Computed values

At the PBE level, PtCo₂Fe₃ (No. 123) (remark: another spin order may be lower) shows a net moment per formula unit of 11.73 μB.
At the r2SCAN level, PbNaRbF₆ (No. 149) shows a total magnetic moment of 0.00 μB per formula unit.
According to r2SCAN, alpha-VSr₂O₄ (No. 139) (remark: the magnetic order is undecided) has a magnetic moment of 1.00 μB/formula unit.
According to PBE, MnAsP₄ (No. 33) has a net magnetic moment of 0.00 μB/formula unit.
According to BEEF-vdW, RhFe₂Ta (No. 139) (remark: another spin order may be lower) has a magnetic moment of 4.56 μB/formula unit.
At the r²SCAN+rVV10 level, SiSO₄ (No. 5) shows a magnetic moment of 0.00 μB per formula unit.
At the r²SCAN+rVV10 level, Sn₂Pt₂Mg (No. 59) shows a net magnetic moment of 0.00 μB per formula unit.
According to r2SCAN, CrKCs₂F₆ (No. 225) (remark: the magnetic order is undecided) has a magnetic moment of 3.0 μB per formula unit.
At the r2SCAN level, Na₃BO₃ (No. 14) shows a net magnetic moment of 0.00 μB/formula unit.
According to r2SCAN, CuCo₅Ag₂ (No. 65) (remark: another spin order may be lower) has a magnetic moment per formula unit of 9.43 μB.
At the PBE+U level, Cr₂Sb₃Nb₃O₁₄ (No. 166) (remark: another spin order may be lower) shows a net magnetic moment of 6.01 μB/formula unit.
At the PBEsol+SOC level, Gd3Pt2AuIn3 (P-62m) (remark: another spin order may be lower) shows a magnetic moment of 21.12 μB per formula unit.
At the PBE+U level, Sn₄In₂Ru₄Gd (No. 121) shows a magnetic moment per formula unit of 0.00 μB.
At the r2SCAN level, BaSr4O5 (R-3m) shows a total spin moment per formula unit of 0.00 μB.
At the PBE+U level, Eu6Os7Ga16 (Fm-3m) (remark: another spin order may be lower) shows a net moment per formula unit of 42.51 μB.
According to r²SCAN+rVV10, BiIrLu (No. 216) has a total spin moment of 0.00 μB/formula unit.